DFT results

sodium cerium uranium selenide Na₃CeU₃Se₈ in R3̄m, no. 166 by r2SCAN+rVV10 => magnitude of the spin contribution to the cerium magnetic moment in the presence of SOC 0.91 Bohr magnetons, magnitude of the spin contribution to the uranium magnetic moment in the presence of SOC 2.33 Bohr magnetons, total spin moment M_spin with spin–orbit coupling (SOC) 8.64 μB per formula unit